First-principles data

Formula	Symmetry	System	Method	Remark	Result
InSbS4	No. 10	CB electrons	r2SCAN + SOC	The undoped crystal's own electrons and holes change the coefficient by 10 μV/K or more up to 10¹⁸ per cm³ at 600 K and up to 10¹⁹ at 900 K, and the second set's often at heavier doping and lower temperature too. Those values hang on the gap, and on giving electrons and holes the same relaxation time. r2SCAN usually makes a gap too narrow. HSE06 gives these bands a gap of 1.13 eV	Seebeck coefficient at 600 K and a carrier concentration of 1e+18 cm⁻³ -476 μV/K; Seebeck coefficient at 600 K and a carrier concentration of 1e+19 cm⁻³ -370 μV/K; Seebeck coefficient at 600 K and a carrier concentration of 1e+20 cm⁻³ -182 μV/K; Seebeck coefficient at 600 K and a carrier concentration of 1e+21 cm⁻³ -65 μV/K
Y2CuTe	-	(010)-oriented film, about 11 Å thick (on the ordered crystal's own axes)	GGA-PBEsol	-	DOS near EF (about ±0.2 eV) 0.762 states/eV per atom
interface of InxAl1−xN (x = 0.25) with AlxGa1−xN (x = 0.3125) grown on GaN(10−10)	-	-	HSE06 + SOC	-	theoretical Eg(first layer) 3.597 eV; theoretical Eg(second layer) 3.695 eV
CaRh6Ge4	No. 187	-	r²SCAN	-	elongation of the equilibrium morphology 1; flatness of the crystal's equilibrium form 1.073; proportion of the equilibrium particle surface occupied by the dominant facet type 48 %; Wulff-averaged surface energy 1.71 J/m^2; nanoparticle formation energy (size 5 nm) -0.500 eV atom⁻¹; Wulff crystal sphericity 0.97
MoCo2Pt	I4/mmm	-	LDA	-	magnetic moment 0.00 μB per atom
HgZn2SeS2	No. 36	-	r2SCAN+rVV10	-	E_f -0.69 eV atom⁻¹
CaBa4Se3S2	No. 8	-	GGA-PBEsol	without LO-TO splitting	highest-frequency Γ mode without LO–TO splitting 216 1/cm
V2Te3	No. 11	-	r²SCAN	-	Js 0.001 T; spin polarization ratio at the Fermi level 69 %
MgSiN2(010) (Pna21) covered by BN(110) (F-43m)	-	-	r2SCAN+rVV10 with HSE06 band edges	-	valence-band edge of the film above that of the substrate 0.00 eV; conduction-band edge of the film above that of the substrate 0.20 eV
inverse spinel Mg2SnO4	No. 74	-	r2SCAN+U, scaled to measurement	-	r²SCAN+U emission energy Eem of Mn²⁺ 2.57 eV
C22H16Cl2CuN8O8	No. 2	-	r2SCAN+rVV10	-	valence band edge splitting ΔEv between spin channels 0.02 eV; E_CBM(opposite spin) − E_CBM 0.64 eV
Y2Mg3In3	No. 47	-	r²SCAN	metallic, and in good metals electrons carry most of the heat	ratio of bulk to shear moduli (K/G) 1.46; longitudinal speed of sound 4.54 km/s; sound velocity vT (shear mode) 2.71 km/s; mean sound speed 3.00 km/s; Debye temp. 309 K; minimal lattice thermal conductivity (k_min) 0.66 W/(m K)